DFT results

Compound	Theory	Remark	Average coordination number	Formation energy relative to the pure elements [eV atom⁻¹]
a-Sb0.17Se0.83	r²SCAN+rVV10	a learned potential made the glass	2.25	-0.00893